Simulation summary

Formula; Space group; System; Method; Remark; Result
cubic KMgF3 (100)/tetragonal Cu2CdSnS4 (001); -; -; r²SCAN+rVV10; -; "work of separation 0.460 J/m²; shortest distance across 2.24 Å; interface dipole -0.192 eV"
C17H13IN2O2Pd; P-1, triclinic; -; r²SCAN+rVV10; -; "field gradient Vzz (I) 49.8 ×10²¹ V/m²; field gradient's asymmetry (I) 0.12; quadrupole coupling size (I) 829 MHz; highest NQR line (I) 248 MHz"
LaTiTaIr2; I-4m2; -; r²SCAN; -; "wavelength (dip in reflectance) 420 nm; reflectance (dip in reflectance) 40 %"
Li4HoSc3Se8; R-3m, rhombohedral; -; r²SCAN; -; "energy above hull 6 meV/atom; density 4.70 g/cm³"
La6MnGe2S14; P3, trigonal; -; r²SCAN; -; volume 24 Å³/atom
Mg5AuZn2; I4/mcm; -; r²SCAN; -; mean interband ε2 from 800 to 2500 nm 88
La2NiPt3Ge4; P-4m2, tetragonal; -; r²SCAN; -; "unscreened plasma energy of free electrons 4.24 eV; least unscreened plasma energy over polarisations 2.21 eV; lowest plasmon 13.53 eV; plasmonic quality −ε1/ε2 at 633 nm 0.20; sunlight absorbed by an opaque piece 43 %; daylight through a 10 nm film 36 %"
SrFeBP2O8(OH)2; C2/c; -; r²SCAN+U; -; "elastic constant (C44) 49.7 GPa; elastic constant (C55) 48.6 GPa; elastic constant (C66) 51.8 GPa; elastic constant (C15) 4.9 GPa; elastic constant (C25) -25.7 GPa; elastic constant (C35) -8.4 GPa"
CaAg2Se4; I41/a; -; r²SCAN+SOC; -; computed band gap 0.0 eV
CuNbO3; P21/c, monoclinic; -; r²SCAN; -; "electron mass (along a) 0.82 m_e; electron mass (along b) 0.99 m_e; electron mass (normal to the ab plane) 3.5 m_e"
MgAgZn3; P21/m, monoclinic; -; r²SCAN; -; "mean Bader charge (Mg) 1.56 e; mean Bader charge (Ag) -0.66 e; mean Bader charge (Zn) -0.30 e"
CsLiHgS2; Cmme, orthorhombic; point defect Cs_Hg, at the allowed chemical potentials that minimize its formation energy; r²SCAN+rVV10 with HSE06 band edges; -; formation energy with Fermi level in mid gap 2.31 eV
Ba2Pd2Sn; C2/c, monoclinic; -; r²SCAN; -; "shear modulus 18.2 GPa; Young's modulus 48.4 GPa; Poisson ratio 0.33; density 7.18 g/cm³; hydrostatic bulk modulus 47.8 GPa; universal anisotropy index 0.14"
BaV2O6; C2/m; -; r²SCAN; -; "electrons per atom (filled shells, Ba 5p) 5.9; band centre from the valence band top (filled shells, Ba 5p) -9.85 eV; electrons per atom (filled shells, V 3d) 2.9; band centre from the valence band top (filled shells, V 3d) -2.81 eV; electrons per atom (filled shells, O 2p) 4.8; band centre from the valence band top (filled shells, O 2p) -1.81 eV"
CsScO2; Fd-3m, cubic; -; G0W0@r²SCAN (with r²SCAN's spin-orbit coupling added); -; "computed least direct gap by G0W0 with spin-orbit coupling 5.23 eV; computed excess of the least direct gap over the band gap by G0W0 with spin-orbit coupling 0.00 eV"
Hf3PtS4Te4; P2/m, monoclinic; two-dimensional crystal, 2 ML; r²SCAN+D3(BJ)-ATM; -; cleavage energy 0.2 J/m2
YAl3N4; Cm, monoclinic; Y 3d, reference: yttrium, in space group 194; r²SCAN; -; "binding energy from the valence band top 153.99 eV; binding energy shift -1.81 eV; initial state part of the shift -3.70 eV; screening part of the shift 1.89 eV"
La6MoO12; R-3, rhombohedral; point defect C_O, 18f position, fractional coordinates 0.04, 0.18, 0.89, synthesis conditions most favouring the defect; r²SCAN with HSE06 band edges; -; formation energy with Fermi level in mid gap 2.42 eV
In2GaPAs2; I-4m2, tetragonal; -; r²SCAN; -; "transverse speed of sound in a polycrystal 2.628 km/s; elastic Debye temperature 295.3 K"
La3CuO6; P2/m, monoclinic; -; r²SCAN; -; mean electron mass 2.20 m_e
Sc4Pd2AuAg; R-3m; neutral Pd vacancy, 32-atom cell; r²SCAN; -; "mean outward shift of the defect site's first shell of neighbours -0.006 Å; largest shift of a host atom 0.035 Å"
CrB-type VB; Cmcm, orthorhombic; at T = 600 K; r²SCAN; "metallic, and in good metals electrons carry most of the heat; by r2SCAN, their part is 73 W/(m K) at 300 K; the lattice part leaves out scattering by electrons, so may be too high"; "lattice thermal conductivity 63 W/(m K); isotopically pure lattice thermal conductivity 64 W/(m K); lattice thermal conductivity in 100 nm grains 31 W/(m K); lattice thermal diffusivity 15 mm²/s; isochoric heat capacity 4.10 MJ/(m³ K); heat capacity weighted anharmonic linewidth percent of frequency 0.59"
BaCuSbSe3; P21/m, monoclinic; -; r²SCAN with spin–orbit coupling; -; "valence spin splitting 0.00 meV; valence spin splitting coefficient α 0.00 eV Å; conduction spin splitting 0.00 meV; conduction spin splitting coefficient α 0.00 eV Å"
LaScMg2Ag4; R-3m, rhombohedral; -; r²SCAN; -; "electrons per atom (filled shells, La 5d) 2.6; band centre from the Fermi level (filled shells, La 5d) -1.67 eV; electrons per atom (filled shells, La 4f) 0.1; band centre from the Fermi level (filled shells, La 4f) -1.96 eV; electrons per atom (filled shells, Sc 3d) 2.0; band centre from the Fermi level (filled shells, Sc 3d) -1.73 eV"